r2SCAN predicts that YCrS3 in Pnma has a D_calc of 4.33 g/cc, a formation energy with respect to competing phases of 33 meV/atom and a cohesion energy of 4.98 eV per atom.